Simulation summary

crystal, symmetry, functional, volume of the conventional unit cell (6 atoms) [Å³], volume per atom [Å³]
trigonal Ga₂AlAs₃, "P3m1, no. 156", r²SCAN, 136.8, 22.80